* TaC (100) contact to SnS2 monolayer: r2SCAN+rVV10 (remark: the sheet didn't stay whole) unrelaxed work of separation 1.53 J/m², spacing 2.60 Å, work function of the contact 3.70 eV, change of vacuum level on adding the sheet 1.27 eV
* ZrC (100) contact to PbI2 monolayer: r2SCAN+rVV10 unrelaxed work of separation 0.312 J/m², spacing 3.38 Å, work function of the contact 3.94 eV, change of vacuum level on adding the sheet -0.154 eV
* monolayer SnSe2 on In(001): r2SCAN+rVV10 unrelaxed work of separation 0.969 J/m², spacing 2.24 Å, work function of the contact 4.17 eV
* RuO2 (110) contact to SnS2 monolayer: r2SCAN+rVV10 unrelaxed work of separation 0.335 J/m², spacing 2.40 Å, work function of the contact 5.51 eV, change of vacuum level on adding the sheet 0.0691 eV
* AuAl2 (111) contact to SnS monolayer: r2SCAN+rVV10 (remark: the sheet didn't stay whole) unrelaxed work of separation 1.213 J/m², spacing 2.417 Å, work function of the contact 4.445 eV
* monolayer HfS2 on Ag(111): r2SCAN+rVV10 unrelaxed work of separation 0.740 J/m², spacing 2.559 Å, work function of the contact 4.473 eV, change of vacuum level on adding the sheet 0.554 eV
* monolayer GaSe on Re(0001): r2SCAN+rVV10 unrelaxed work of separation 1.05 J/m², spacing 2.50 Å, work function of the contact 5.04 eV
* monolayer antimonene on PdTe2: r2SCAN+rVV10 unrelaxed work of separation 0.446 J/m², spacing 2.74 Å, work function of the contact 4.81 eV, change of vacuum level on adding the sheet -0.452 eV
* NbSe2 contact to Bi2Te3 monolayer: r2SCAN+rVV10 unrelaxed work of separation 0.279 J/m², spacing 3.376 Å, work function of the contact 5.805 eV, change of vacuum level on adding the sheet -0.415 eV
* monolayer ZrS2 on VSe2: r2SCAN+rVV10 unrelaxed work of separation 0.264 J/m², spacing 3.33 Å, work function of the contact 5.22 eV, change of vacuum level on adding the sheet 0.180 eV
* Ti (0001) contact to PtSe2 monolayer: r2SCAN+rVV10 (remark: the sheet didn't stay whole) unrelaxed work of separation 4.63 J/m², spacing 1.95 Å, work function of the contact 4.63 eV, change of vacuum level on adding the sheet 0.637 eV
* IrTe2 contact to SnSe monolayer: r2SCAN+rVV10 unrelaxed work of separation 0.412 J/m², spacing 3.21 Å, work function of the contact 5.12 eV, change of vacuum level on adding the sheet -0.481 eV
* TiN (100) contact to WSSe monolayer (Se side down): r2SCAN+rVV10 unrelaxed work of separation 0.554 J/m², spacing 3.14 Å, work function of the contact 2.86 eV, change of vacuum level on adding the sheet 1.44 eV
* Ni (110) contact to GaS monolayer: r2SCAN+rVV10 unrelaxed work of separation 1.282 J/m², spacing 1.977 Å, work function of the contact 4.370 eV, change of vacuum level on adding the sheet -0.044 eV
* Sn (100) contact to GeSe monolayer: r2SCAN+rVV10 unrelaxed work of separation 0.535 J/m², spacing 3.211 Å, work function of the contact 4.155 eV, change of vacuum level on adding the sheet 0.147 eV
* Bi (01-12) contact to PtTe2 monolayer: r2SCAN+rVV10 unrelaxed work of separation 0.399 J/m², work function of the contact 4.154 eV
* Bi (0001) contact to PdSe2 monolayer: r2SCAN+rVV10 unrelaxed work of separation 0.415 J/m², spacing 2.66 Å, work function of the contact 4.23 eV, change of vacuum level on adding the sheet 0.328 eV
* monolayer Sb2Te3 on Tl(0001): r2SCAN+rVV10 unrelaxed work of separation 0.518 J/m², spacing 2.998 Å, work function of the contact 3.632 eV
* monolayer WS2 on PtTe2: r2SCAN+rVV10 unrelaxed work of separation 0.278 J/m², spacing 3.50 Å, work function of the contact 4.39 eV, change of vacuum level on adding the sheet 0.0748 eV
* monolayer PbI2 on Ru(10-10): r2SCAN+rVV10 (remark: the sheet didn't stay whole) unrelaxed work of separation 1.95 J/m², spacing 2.43 Å, work function of the contact 4.85 eV, change of vacuum level on adding the sheet -0.0283 eV
* monolayer SnSe on TaC(100): r2SCAN+rVV10 (remark: the sheet didn't stay whole) unrelaxed work of separation 0.811 J/m², spacing 2.93 Å, work function of the contact 3.63 eV, change of vacuum level on adding the sheet 0.0862 eV
* HfSiS contact to SnO monolayer: r2SCAN+rVV10 unrelaxed work of separation 0.245 J/m², spacing 3.43 Å, work function of the contact 4.73 eV, change of vacuum level on adding the sheet -0.106 eV
* monolayer ZrNCl on NbS2: r2SCAN+rVV10 unrelaxed work of separation 0.242 J/m², spacing 3.285 Å, work function of the contact 6.284 eV, change of vacuum level on adding the sheet -0.134 eV
* ZrSiS contact to BiOI monolayer: r2SCAN+rVV10 unrelaxed work of separation 0.234 J/m², spacing 3.512 Å, work function of the contact 4.842 eV, change of vacuum level on adding the sheet -0.065 eV